| formula | symmetry | theory | result |
|---|---|---|---|
| MoWOsTe4 | P-1 | PET-OMAD-S (machine-learned potential) | unit cell volume (14 atoms) 346.5 Å³ |
| hexagonal WMoTiC3 | P-6 | PET-OMat-S (machine-learned potential) | cell volume V 62.91 Å³; number of atoms in the cell 6 |